Simulation summary

Calculations on monoclinic Li4GaTaO6 (space group C2, monoclinic) with r2SCAN yield a unit-cell volume (24 atoms) of 218.9 Å³.